First-principles data

[the RPA on formation and cohesion (on r²SCAN's orbitals)] orthorhombic YNi2 [#63]: cohesive energy by the RPA = 4.64 eV per atom, formation energy by the RPA = -0.37 eV per atom
[the RPA on formation and cohesion (on r²SCAN's orbitals)] orthorhombic HfZnAl [#74]: cohesive energy by the RPA = 3.91 eV per atom, formation energy by the RPA = -0.35 eV per atom
[the RPA on formation and cohesion (on r²SCAN's orbitals)] orthorhombic Li2Pt2H5 [#74]: cohesive energy by the RPA = 3.07 eV per atom, formation energy by the RPA = -0.22 eV per atom
[the RPA on formation and cohesion (on r²SCAN's orbitals)] tetragonal BaSn3 [#139]: cohesive energy by the RPA = 3.44 eV per atom
[the RPA on formation and cohesion (on r²SCAN's orbitals)] MgS [F-43m]: cohesive energy by the RPA = 3.77 eV per atom, formation energy by the RPA = -1.718 eV per atom [measured: MgS (Fm-3m): cohesive energy 4.01 eV per atom (298 K), formation enthalpy -346 kJ/mol, or -1.79 eV/atom (298.15 K)]